Calculated properties

Calculations on Cs2BiPuO6 (space group Fm-3m) with HSE06 yield a calculated electronic band gap of 2.31 eV.
With vdW-DF2, we obtain for MgPb3Sn2Te6 (space group P3m1) a wavenumber of the lowest-lying optical phonon at the Brillouin zone centre (negative if imaginary) of -40.63 cm^-1.